Simulation summary

DFT (r2SCAN) run on KO₈P₂Pa (P3̄) finished: 3p orbital population per K atom (occupied states) = 6.0, centre of gravity of the occupied K 3p states with respect to the top of the valence band = -11.00 eV, 6d orbital population per Pa atom (occupied states) = 1.6, centre of gravity of the occupied Pa 6d states with respect to the top of the valence band = -4.31 eV, 5f orbital population per Pa atom (occupied states) = 1.4, centre of gravity of the occupied Pa 5f states with respect to the top of the valence band = -2.76 eV
DFT (r2SCAN) run on CoCu₃Ni (Imm2), at 5 GPa finished: magnetization M = 0.43 μB per atom
DFT (r2SCAN) run on Na8As2S (C2/m) finished: energy above hull (E_hull) = 36 meV atom⁻¹, cohesive energy of the solid = 2.29 eV atom⁻¹, mass density = 2.33 g/cc
r²SCAN for the defects, against the other code's G0W0 band edges run on K₂O₃Sn₂ (I2₁3) finished: p-type pinning energy E_pin(p) − E_VBM(G₀W₀) = -0.37 eV, n-type Fermi-level limit below the G₀W₀ conduction band edge = 0.16 eV
DFT (r2SCAN) run on Ti4Ga2AlGe5 (I-4m2) finished: absolute value of the nuclear quadrupole coupling constant of aluminum = 5.14 MHz, highest ν_NQR(Al) = 1.54 MHz
DFT (r2SCAN) run on LaMg2In3 (P63/mmc) finished: unscreened Drude ħω_p = 4.30 eV, smallest eigenvalue of the unscreened plasma frequency tensor = 3.86 eV, lowest plasmon excitation energy = 11.31 eV, localised surface plasmon Q factor (−ε_1/ε_2) for 633 nm light = 0.64, total solar absorptance of an opaque surface = 31 %, visible light transmittance of a 10 nm film = 20 %
DFT (PBEsol) run on BaK2GeSSe3 (P1), on the lattice of BaAg2GeSSe3 finished: reciprocal of the direction-averaged inverse hole effective mass = 0.942 m0
hybrid DFT (HSE06) run on CdCsGdSe₃ (Cmcm) finished: formation energy from the elements = -1.54 eV atom⁻¹
hybrid DFT (HSE06) run on FMoO₄Tm (C2/m), Nb on the Mo site (remark: further charges may be stable; 4f levels left out) finished: (0/1-) thermodynamic transition level above the valence band edge = 1.45 eV, (0/1-) thermodynamic transition level below the conduction band edge = 3.77 eV
the RPA on a reaction (on r²SCAN's orbitals) run on H₈K₆Mg (Fm3̄m) finished: RPA decomposition energy per H₂ released = 0.89 eV per molecule
r²SCAN+rVV10 with HSE06 band edges run on V2O5 (C2/m), F on O's site, site 4i at 0.15 0 0.48 (remark: further charges may be stable) finished: unpaired-spin count for q = +1 = 0.00, unpaired-spin count for q = 0 = 1
DFT (r2SCAN) run on Sc2Ru5AlB2 (P4/mbm) finished: unscreened Drude ħω_p = 3.85 eV, smallest eigenvalue of the unscreened plasma frequency tensor = 2.37 eV, lowest plasmon excitation energy = 22.05 eV, localised surface plasmon Q factor (−ε_1/ε_2) for 633 nm light = 0.05, total solar absorptance of an opaque surface = 42 %, visible light transmittance of a 10 nm film = 39 %
DFT (r2SCAN) run on N₈Sc₄TaZr₃ (R3̄m) finished: DOS at E_F = 0.26 per eV per atom
r²SCAN+rVV10 with HSE06 band edges run on TiN (100)/BaTe₂ (101) (remark: this method failed a lab check: a barrier's change between two metals on one substrate) finished: φ_Bn = 0.988 eV, φ_Bp = 0.0914 eV
DFT (r2SCAN) run on As₂Au (C2/c) finished: optical reflectivity R at 450 nm = 48 %, optical reflectivity R at 550 nm = 47 %, optical reflectivity R at 633 nm = 44 %, optical reflectivity R at 650 nm = 43 %
hybrid DFT (HSE06) run on Ni₄Sb₄Ti₃(101) (I4̄2m), outermost layer half a plane of Sb, subsurface Ni, from the bulk band edges finished: surface EA = 3.92 eV
r²SCAN with HSE06 band edges run on CoSi₂ in contact with Si (111) finished: φ_Bn = 0.452 eV, φ_Bp = 0.667 eV; vs measured: CoSi2 on Si: Schottky barrier for electrons 0.64 eV (film, n-type Si, epitaxial CoSi2), Schottky barrier for holes 0.44 eV (optical barrier height, p-type Si, photoresponse)
DFT (r2SCAN) run on CuLa₂Pt₂ (Immm) finished: formation energy from the elements = -0.92 eV atom⁻¹
DFT (r2SCAN) run on CuLa₂P₄Rh₃ (P4̄m2) finished: DOS at E_F = 0.42 per eV per atom
GW (G0W0@r²SCAN) run on ordered BeSn₀.₅Si₀.₅As₂ (I4̄) finished: calculated energy gap = 1.38 eV
r²SCAN with HSE06 band edges run on AgZr2(PO4)3 (R-3c), O vacancy, site 36f at 0.02 0.2 0.2 (remark: further charges may be stable) finished: (2+/0) thermodynamic transition level above the valence band edge = 2.37 eV, (2+/0) thermodynamic transition level below the conduction band edge = 3.44 eV, (0/1-) thermodynamic transition level above the valence band edge = 4.61 eV, (0/1-) thermodynamic transition level below the conduction band edge = 1.21 eV
r²SCAN+rVV10 run on AsAtS (P2₁/c) finished: V_zz at the As nucleus = -14.5 ×10²¹ V/m², quadrupole asymmetry parameter for arsenic = 0.07, absolute value of the nuclear quadrupole coupling constant of arsenic = 109 MHz, highest ν_NQR(As) = 54.5 MHz, V_zz at the S nucleus = -16.5 ×10²¹ V/m², quadrupole asymmetry parameter for sulfur = 0.67
r²SCAN+U+rVV10 run on InCrSbF6 (P1) finished: bulk modulus = 23 GPa
DFT (r2SCAN) run on Ir₃La₂Ni (R3̄m) finished: bulk modulus = 167 GPa